Computed values

Crystal & Space group & Functional & Result \\
\hline
AlB2-type magnesium diboride & - & DFT-PBEsol & unit cell volume (3 atoms) 28.45 Å³ \\
rhombohedral Ta$_3$Fe$_4$Ga & R$\bar{3}$m & DFT-r2SCAN & unit cell volume (hexagonal axes, Z = 3) 330.0 Å³; volume per atom 13.75 Å³ \\